Calculated properties

r2SCAN meta-GGA gives ZrAuIn in #186 an enthalpy of formation of -0.5 eV per atom.
r2SCAN meta-GGA predicts that ZrSi3CGe3 in P3m1 has an enthalpy of formation of -0.1 eV per atom.
r2SCAN meta-GGA gives LaPt2Al2 in P4/nmm an enthalpy of formation of -1.2 eV per atom.
DFT (PBEsol) predicts that Fe8Au in #71 (FM) has an enthalpy of formation of 0.1 eV per atom.
r2SCAN meta-GGA predicts that cesium hexafluorovanadate(V) in #148 has an enthalpy of formation of -3.1 eV per atom.
DFT (PBEsol) predicts that Ga2AlN2As in Imm2 has an enthalpy of formation of -0.4 eV per atom.
DFT-LDA gives SrMgAgAl2 in #44 an enthalpy of formation of -0.3 eV per atom.
r²SCAN+rVV10 gives HfInBiSe in Cm an enthalpy of formation of -0.7 eV per atom.